1. Ni2PAs (C2/m): PBEsol unit cell volume 208.5 Å³, number of formula units Z 4
2. Ag4Bi (C2/m): PBEsol unit cell volume 190.8 Å³, number of atoms in the cell 10
3. Li2HfO3 (Cmmm): SCAN+rVV10 cell volume 123.4 Å³, number of formula units Z 2
4. Mo4RhPt3 (Amm2): PBEsol unit-cell volume 235.3 Å³, number of atoms in the cell 16